lead perrhenate (P31m, No. 157) was studied in r²SCAN (remark: without LO-TO splitting), where its ω_max(Γ) equals 1012 cm⁻¹. O7Sc2Sr3 (I4/mmm, No. 139) (+1.5% biaxial strain parallel to (001), zero out-of-plane strain) was studied in r²SCAN, where its electronic DOS in a window of about ±0.4 eV centered on the Fermi energy equals 0.932 states/eV per atom, its strain energy per atom equals 5.074 meV/atom and its average in-plane stress (tensile positive) equals 3.863 GPa. Cs2Se3 (Cmc21, No. 36) was studied in GW (G0W0 from r²SCAN), where its calculated bandgap equals 2.28 eV. Ga2IrRu (Fm-3m, No. 225) was studied in GGA-PBEsol, where its K_0 equals 240 GPa. Within GW (G0W0 from r²SCAN), F3Rb (P212121, No. 19) (start: r²SCAN) is found to have a calculated bandgap of 7.03 eV. Within r²SCAN with HSE06 band edges, a vacancy on the In sublattice in In2O5Sn (Cmcm, No. 63) (growth conditions most conducive to defect formation) (remark: further charges may be stable) is found to have a defect formation energy with E_F halfway between the VBM and CBM of 5.74 eV. Within r²SCAN+rVV10, Ba4BiAsO (I4mm) (at 300 K) is found to have a heat-carrier mean free path (median) of 13 nm, a v_median of heat-carrying phonons of 1.8 km s⁻¹ and a median relaxation time τ of the heat carriers of 6.4 ps. Co3Ni4V (I4/mmm, No. 139) was studied in GGA-PBEsol, where its stiffness matrix element C13 equals 182.4 GPa, its stiffness matrix element C33 equals 342.2 GPa, its stiffness matrix element C44 equals 161.5 GPa, its largest single-site spin moment (m_max) equals 1.667 Bohr magnetons, its Poisson's ratio (Hill) equals 0.286 and its polycrystalline longitudinal sound velocity equals 6.619 km s⁻¹.